Calculations on the 151Eu Mössbauer resonance in trigonal EuTc2O8 (P-3m1) with r2SCAN+rVV10 yield an isomer shift (IS) at the Eu site relative to EuF3 of -8.0 mm/s.
Calculations on cubic AcH3 (Fm-3m) with r2SCAN meta-GGA yield an abs(Ec↑ − Ec↓) of 0.00 eV, a CB to CB+1 separation ΔE at the CBM k-point of 0.00 eV, a smallest principal effective mass of holes of 0.35 m₀, a largest principal effective mass of holes of 0.35 m₀ and an energy separation between the VBM and the opposite-spin valence band edge of 0.00 eV.
With r2SCAN+U, we obtain for monoclinic NiV3O8 (C2) a maximum phonon wavenumber of 1006 cm⁻¹ and a highest longitudinal-optic mode frequency at the Brillouin zone centre of 1000 cm⁻¹.
Calculations on trigonal Fr3AmSb2O6 (P-3m1) with r2SCAN shifted to the HSE06 gap yield a direct optical absorption onset E_onset at 1 μm⁻¹ of 3.06 eV, a theoretical onset–gap separation (E_onset − E_gap) of 0.16 eV, a direct optical absorption onset E_onset at 10 μm⁻¹ of 3.10 eV, an absorption coefficient at 589 nm from direct transitions of 0.00 per μm and a photovoltaic efficiency limit of a 0.5 μm film from direct optical transitions of 1.8 %.